Simulation summary

Within r2SCAN, PtGeSe [Pca21] (at 300 K) is found to have a lattice thermal conductivity of 15 W/(m K), an isotopically pure lattice thermal conductivity of 16 W/(m K), a lattice thermal conductivity in 100 nm grains of 7.0 W/(m K), a lattice thermal diffusivity of 7.2 mm²/s, an isochoric heat capacity of 2.09 MJ/(m³ K) and a heat capacity weighted anharmonic linewidth percent of frequency of 0.32.
Within r2SCAN, Pt$_{2}$AuZn$_{5}$ [I4/mmm, No. 139] is found to have a volume of 15 Å³/atom.
Within r²SCAN+U, NaCo(HCO2)3 [C2] is found to have a nearest neighbours (H–C) of 1.11 Å, a nearest neighbours (C–O) of 1.23 Å, a nearest neighbours (Co–O) of 2.07 Å and a nearest neighbours (Na–O) of 2.28 Å.
ScOF [P2$_{1}$/c, No. 14] was studied in r2SCAN, where its strongest infrared line equals 485 cm-1, its strongest infrared line's intensity equals 577 km/mol, its total infrared intensity equals 2391 km/mol and its highest polar longitudinal frequency equals 794 cm-1.